Calculated properties

1. Ca2Ir2GaSn3 (space group Cm): r²SCAN reflectivity (450 nm) 43 %, reflectivity (550 nm) 45 %, reflectivity (633 nm) 48 %, reflectivity (650 nm) 50 %
2. NbMo4Ir5 (space group No. 123): r²SCAN reflectivity (450 nm) 62 %, reflectivity (550 nm) 62 %, reflectivity (633 nm) 61 %, reflectivity (650 nm) 61 %
3. PdAg4 (space group No. 12): r²SCAN reflectivity (450 nm) 58 %, reflectivity (550 nm) 57 %, reflectivity (633 nm) 65 %, reflectivity (650 nm) 67 %
4. Pd9Sb2Te (space group No. 123): r²SCAN reflectivity (450 nm) 60 %, reflectivity (550 nm) 62 %, reflectivity (633 nm) 64 %, reflectivity (650 nm) 64 %
5. Cr3Si4 (space group No. 139): r²SCAN reflectivity (450 nm) 43 %, reflectivity (550 nm) 43 %, reflectivity (633 nm) 43 %, reflectivity (650 nm) 44 %
6. La4AgGa3 (space group No. 123): r²SCAN reflectivity (450 nm) 58 %, reflectivity (550 nm) 59 %, reflectivity (633 nm) 58 %, reflectivity (650 nm) 59 %
7. CaCo2P2 (space group No. 164): r²SCAN reflectivity (450 nm) 50 %, reflectivity (550 nm) 58 %, reflectivity (633 nm) 55 %, reflectivity (650 nm) 56 %
8. Nb2Rh9Pd (space group No. 123): r²SCAN reflectivity (450 nm) 65 %, reflectivity (550 nm) 69 %, reflectivity (633 nm) 69 %, reflectivity (650 nm) 68 %